Calculated properties

* PtSe [P42/mmc]: r2SCAN, harmonic, at constant volume harmonic heat capacity C_V at 298 K (r2SCAN) 46.6 J/(mol K)